DFT results

## Ca₂LaTaO₆ [Pc, #7]
HSE06 hybrid DFT results
heat of formation: -3.3 eV/atom

## Ti₃Ni₃GeSi₂ [P6̄2m, #189]
r2SCAN meta-GGA results
heat of formation: -0.8 eV/atom

## 2H-zinc monosulfide
DFT (PBEsol) results
heat of formation: -0.8 eV/atom
lab value: ZnS (phase not stated): formation enthalpy -202.9 kJ/mol (298 K)

## MnCoPtAl [F-43m]
r2SCAN meta-GGA results
heat of formation: -0.7 eV/atom

## Sn₁₂PoS₂₃ [R3, #146]
HSE06+D3 results
heat of formation: -0.5 eV/atom

## Na₄Sn₃S₈ [C2/c, #15]
r2SCAN meta-GGA results
heat of formation: -0.9 eV/atom

## Zn₄TeSe₃ [I4̄2m, #121]
r2SCAN+rVV10 results
heat of formation: -0.7 eV/atom

## FrBa₂Ni₂F₉ [R3m, #160]
r2SCAN+U results
heat of formation: -3.2 eV/atom

## NdAlSi₂ [P3̄m1, #164]
MACE-MPA-0 (machine-learned potential) results
heat of formation: -0.5 eV/atom

## Zr₂PtNi [Amm2, #38]
PET-OMat-S (machine-learned potential) results
heat of formation: -0.8 eV/atom

## ZrNbB₃ [Cmcm, #63]
r2SCAN meta-GGA results
heat of formation: -1.0 eV/atom

## GaSb₃S₃Te₃ [Pm, #6]
rev-vdW-DF2 results
heat of formation: -0.2 eV/atom